compound & symmetry & theory & result \\
\hline
La2Rh4CuP3 (lanthanum rhodium copper phosphide) & P-4m2, No. 115 & DFT (r2SCAN) & permittivity at 633 nm (ε1) 0.86; permittivity at 633 nm (ε2) 20 \\
Cd3HgS2Te2 & P3m1 & DFT (LDA) & formation energy -0.40 eV/atom \\
intermetallic Mg3Au4Ga2 & C2/m, No. 12 & DFT (r2SCAN) & mean Bader basin volume (Mg) 6.1 Å³; mean Bader basin volume (Au) 27.4 Å³; mean Bader basin volume (Ga) 16.6 Å³ \\
K4SSe & P4/mmm & PET-MAD-S 1.6 (machine-learned potential) & lowest optical phonon at the zone centre (negative if imaginary) 77.38 cm⁻¹ \\
Hg2Ga2Br7 (mercury gallium bromide) & Cm, No. 8 & r2SCAN+rVV10 & states at the Fermi level 0.31 per eV per atom \\
CsPdPu2S4 (cesium palladium plutonium sulfide) & Cmcm, No. 63 & DFT (r2SCAN) & field gradient Vzz (Cs) -5.16 ×10²¹ V/m²; field gradient's asymmetry (Cs) 0.89; quadrupole coupling size (Cs) 0.428 MHz; highest NQR line (Cs) 0.084 MHz \\
chlorine (Cl) & I-43m, No. 217 & r2SCAN+D3(BJ) & calculated smallest direct gap 2.128 eV \\
KVN2 & Fd-3m & DFT (r2SCAN) & formation energy -0.91 eV/atom \\